{"compound": "CaFe2O4-type BaGd2O4", "method": "HSE06", "calculated band gap [eV]": 4.68}
{"compound": "monoclinic YPd8Ag2", "space_group": "C2/m, #12", "method": "r2SCAN", "electrons per atom (filled shells, Y 4d)": 1.9, "band centre from the Fermi level (filled shells, Y 4d) [eV]": -2.82, "electrons per atom (filled shells, Pd 4d)": 9.4, "band centre from the Fermi level (filled shells, Pd 4d) [eV]": -2.25, "electrons per atom (filled shells, Ag 4d)": 9.8, "band centre from the Fermi level (filled shells, Ag 4d) [eV]": -4.21}
{"compound": "rhombohedral HgGa4P4Se", "space_group": "R3m, #160", "system": "(11-20) face, 5.8 Å film", "method": "HSE06", "surface electron affinity [eV]": 4.61}
{"compound": "rhombohedral ordered MgSe0.5Te0.5", "space_group": "R-3m, #166", "system": "-2.4% biaxial strain in the (0001) plane", "method": "GLLB-SC", "calculated band gap [eV]": 1.57}
{"compound": "triclinic SrIn2CrF8", "space_group": "P-1, #2", "method": "r²SCAN+U", "remark": "has imaginary modes", "most imaginary phonon frequency [cm-1]": -12, "highest phonon frequency [cm-1]": 565, "highest longitudinal phonon frequency at gamma [cm-1]": 565}
{"compound": "monoclinic Sr2YWO6", "space_group": "C2/m, #12", "method": "r²SCAN+U", "bulk over shear modulus": 2.42, "longitudinal sound speed [km/s]": 5.98, "transverse sound speed [km/s]": 3.09, "mean sound speed [km/s]": 3.46, "Debye temperature [K]": 427, "minimum lattice thermal conductivity [W/(m K)]": 1.2}
{"compound": "rock-salt lanthanum monoantimonide", "method": "PBEsol+SOC", "superconducting temperature at other mu star (0.10) [K]": 0.00, "superconducting temperature at other mu star (0.16) [K]": 0.00}
{"compound": "orthorhombic Ra2UO3N", "space_group": "Immm, #71", "method": "r2SCAN", "magnetic moment [μB per atom]": 0.00}